| formula | symmetry | system | theory | remark | result |
|---|---|---|---|---|---|
| La2Zn2O5 | Pnma | - | HSE06 | - | heat of formation -2.57 eV/atom |
| PtAu₅Zn₆ | Immm, No. 71 | - | r2SCAN | - | interband imaginary permittivity ε″ at 3 eV 11; interband imaginary permittivity ε″ at 5 eV 4.7 |
| NbMo₃ | P4/mmm, No. 123 | neutral Mo vacancy (next to 8 Mo), 32 atoms per supercell | r2SCAN | - | N(E) within ~0.4 eV of EF 0.656 states/eV per atom |
| CuZnCr₄Te₈ | F4̄3m, No. 216 | - | r²SCAN+rVV10 | - | fractional change in magnetic moment per fractional change in volume 0.63; bulk modulus under hydrostatic loading 62.4 GPa |
| RhPtGe₂ | Pmn2₁, No. 31 | - | r2SCAN | - | mean interband ε″ (800–2500 nm) 13 |
| ordered Ge₀.₃₁₂₅Si₀.₆₈₇₅ | P1, No. 1 | - | r2SCAN | signs depend on the cell's orientation | linear electrooptic coefficient r33 (electronic only) 0.02 pm/V; linear electrooptic coefficient r53 (electronic only) 0.02 pm/V; linear electrooptic coefficient r31 (electronic only) 0.02 pm/V; linear electrooptic coefficient r61 (electronic only) 0.02 pm/V; linear electrooptic coefficient r12 (electronic only) 0.02 pm/V; linear electrooptic coefficient r22 (electronic only) -0.02 pm/V |
| Pb₄CdS₂Te₃ | Cm, No. 8 | - | r2SCAN | - | volume per atom 30.8 Å3/atom |
| Ag4SeS | P21 | (101) surface | r²SCAN+rVV10 | - | E_surf 0.59 J m⁻² |
| HfHCl₃ | Ima2, No. 46 | - | r²SCAN+rVV10 | - | density-of-states mass of conduction electrons 2.1 m_e; Nc at room temperature 7.5e+19 per cm³; energy offset of the second conduction band from the first 0.15 eV; hole effective mass mh* 4.0 m_e; density of states effective mass of holes 9.6 m_e; Nv at room temperature 7.4e+20 per cm³ |
| RbMg4Sb3 | P4/mmm | +1% uniaxial strain along [001] | HSE06 | - | theoretical minimum direct band gap 1.699 eV; hole effective mass mh* harmonically averaged over directions 0.543 m_e; strain energy 0.295 meV/atom; axial stress under uniaxial loading (tensile positive) 0.298 GPa |
| O3-NaRhO₂ | R3̄m, No. 166 | at a temperature of 600 K | r2SCAN | - | wavenumber below which modes carry 50% of the heat in a polycrystal with 100 nm grains 141 cm-1; wavenumber below which modes carry 90% of the heat in a polycrystal with 100 nm grains 249 cm-1 |
| CsTlO₂ | R3̄m, No. 166 | (0001) biaxial strain, ε∥ = -2.25%, ε⊥ = 0 | r2SCAN | - | lowest ω_opt(Γ) (< 0 if imaginary) 55.45 cm-1; relative permittivity εr (electronic contribution, averaged over directions) 5.002; polarization-averaged long-wavelength refractive index 2.237 |
| TiP | P6₃/mmc, No. 194 | - | r2SCAN | - | occupation n_3d per Ti atom 3.0; occupied Ti 3d band center relative to the Fermi level -2.74 eV; occupation n_3p per P atom 3.8; occupied P 3p band center relative to the Fermi level -3.86 eV |
| LuNiBC | P4/nmm, No. 129 | - | r²SCAN+rVV10 | - | heat of formation -0.66 eV/atom |
| K3AmSi2O7 | Cmcm | - | r2SCAN | - | Bader partial charge averaged over K sites 0.85 e; Bader partial charge averaged over Am sites 2.16 e; Bader partial charge averaged over Si sites 3.31 e; Bader partial charge averaged over O sites -1.62 e |
| HgSc(CO3)2 | P-1 | - | r2SCAN | - | r²SCAN bandgap excluding SOC 2.88 eV |
| RbBaUS₄ | I4mm, No. 107 | - | r²SCAN+rVV10 | - | bulk elastic modulus 47 GPa |
| Ho₂NBr₃ | C2/m, No. 12 | - | r²SCAN+rVV10 | - | Bader partial charge averaged over Ho sites 1.96 e; Bader partial charge averaged over N sites -1.81 e; Bader partial charge averaged over Br sites -0.71 e |
| SrAuIn₂Ge | I4mm, No. 107 | [110] axis strained uniaxially by +1% | OFR2 | - | N(E) within ~0.2 eV of EF 0.253 states/eV per atom; strain energy 0.747 meV/atom; axial stress under uniaxial loading (tensile positive) 0.740 GPa |
| Zn8Se7S | F-43m | - | r2SCAN | - | F_vib including zero-point energy at 50 K 29 meV/atom; F_vib including zero-point energy at 100 K 25 meV/atom; F_vib including zero-point energy at 200 K 4 meV/atom; F_vib including zero-point energy at 298 K -27 meV/atom; F_vib including zero-point energy at 600 K -167 meV/atom; F_vib including zero-point energy at 1000 K -411 meV/atom |
| Ba₃Tc₂O₇ | I4/mmm, No. 139 | - | r2SCAN | - | electron mass m* in the basal (ab) plane 0.27 m_e |
| Ba₈Sr₆Ni | R3̄, No. 148 | - | r2SCAN | - | volume per atom 59.0 Å3/atom |
| FeIr₃ | P4/mmm, No. 123 | +1.5% equibiaxial strain in (001) | r2SCAN | - | N(E) within ~0.4 eV of EF 0.928 states/eV per atom; ω_max(Γ) of the simulation cell 215.4 cm-1; largest local spin magnetic moment μ_spin 3.256 Bohr magnetons; strain energy 8.164 meV/atom; mean in-plane stress (negative in compression) 6.197 GPa |
| ordered Sc₅Ag₄Sn₀.₅Si₀.₅ | I4/mmm, No. 139 | - | HSE06 | - | theoretical bandgap energy 0.00 eV |